r²SCAN with HSE06 band edges predicts that O_i in pseudowollastonite-type barium metagermanate has a zero-phonon line for electron capture in charge state +1 of 4.13 eV, a relaxation energy for electron capture in charge state +1 of 1.29 eV, a mean phonon energy of the q → q − 1 electron-capture transition with q = +1 of 77 meV, a lower limit on the Huang–Rhys factor for electron capture by a center of charge +1 of 16.7, a classical barrier for nonradiative electron capture in the +1 charge state of 1.56 eV and a peak emission energy Eem for electron capture at charge +1 (if radiative) of 2.84 eV. r²SCAN shifted to the HSE06 gap predicts that lithium zinc oxide (Li6ZnO4) (P4_2/nmc, #137) has a RI (long-wavelength limit) of 1.68, an ε∞ of 2.81, a refractive index at a wavelength of 589 nm of 1.70, a long-wavelength Δn of 0.027, a birefringence Δn at 589 nm of 0.029 and an Abbe number Vd of 45. r2SCAN predicts that the (011) facet of titanium aluminum nitride (Ti3AlN) (Cmcm, #63) has an E_surf of 2.16 J/m^2. r2SCAN predicts that the Mg-Zr-Zn compound Mg2ZrZn9 (R-3m, #166) has a principal EFG component Vzz at the Mg site of -0.17 ×10²¹ V/m², a quadrupole asymmetry parameter for magnesium of 0.00, an absolute value of eQV_zz/h at the magnesium nucleus of 0.804 MHz, a highest NQR transition frequency for Mg of 0.241 MHz, a principal EFG component Vzz at the Zr site of 3.18 ×10²¹ V/m² and a quadrupole asymmetry parameter for zirconium of 0.00. r²SCAN+rVV10 gives Na3VO4 (Pmn21) a compression modulus of 52 GPa. r2SCAN gives Au5GeSb4 (I4/mmm, #139) a Re εr at 633 nm wavelength of -26 and an Im(ε) at 633 nm of 21. PBEsol gives Ti substituting for Zr (site 1 of 2) in Hf3Zr4TaN8 (R-3m) (1 in 8) a substitution energy of 0.43 eV. r2SCAN predicts that Ca2Ag3Zn5 (P-4m2) has an interband imaginary permittivity ε″ at 3 eV of 3.6 and an interband imaginary permittivity ε″ at 5 eV of 4.6. r2SCAN gives the Y-Pd-Cu compound Y2Pd5Cu5 (Pmmm, #47) a dNN(Cu–Cu) of 2.50 angstrom, a nearest-neighbour Pd–Cu distance of 2.59 angstrom and a nearest-neighbour Y–Pd distance of 2.87 angstrom. r²SCAN with spin–orbit coupling predicts that the Mg-Mn-Pt compound MgMnPt6 (P4/mmm, #123) has a magnetocrystalline anisotropy energy per unit volume of -1.92 MJ/m³, a magnetic anisotropy energy (MAE) of -1.4 meV per magnetic atom and a spin magnetisation of 0.42 T. HSE06 gives the Mo-Ru-Rh-Al compound MoRu3RhAl3 (Amm2, #38) (remark: doubtful: it includes the strain energy of another functional's geometry) an E_f of -0.83 eV/atom. r²SCAN with spin–orbit coupling gives Hg2As3Br (C2/c, #15) (remark: The undoped crystal's own electrons and holes change the coefficient by 10 μV/K or more up to 10¹⁸ per cm³ at 900 K, and the second set's often at heavier doping and lower temperature too. Those values hang on the gap, and on giving electrons and holes the same relaxation time. r2SCAN usually makes a gap too narrow. HSE06 gives these bands a gap of 1.45 eV) an undoped conductivity σ divided by scattering time τ at 600 K of 0.00011 ×10¹⁸ per Ω m s and an undoped conductivity σ divided by scattering time τ at 900 K of 0.0092 ×10¹⁸ per Ω m s. optPBE-vdW predicts that trinickel tetraselenide (Fd-3m, #227) has an E_f of -0.30 eV/atom. r²SCAN with spin–orbit coupling predicts that lanthanum indium sulfide (LaInS3) (Pnma, #62) (remark: The undoped crystal's own electrons and holes change the coefficient by 10 μV/K or more up to 10¹⁸ per cm³ at 900 K, and the second set's often at heavier doping and lower temperature too. Those values hang on the gap, and on giving electrons and holes the same relaxation time. r2SCAN usually makes a gap too narrow. HSE06 gives these bands a gap of 1.79 eV) has an intrinsic thermopower at 900 K of -282 μV K⁻¹. PBEsol predicts that yttrium zirconium nitride (YZr2N3) (I4/mmm, #139) ((001) in-plane biaxial strain of +1%) (remark: without LO-TO splitting) has a highest optical phonon frequency at Γ of 519 cm-1. PBEsol predicts that SrPt4Ag (F-43m) (remark: without LO-TO splitting) has a highest optical phonon frequency at Γ of 231 cm-1.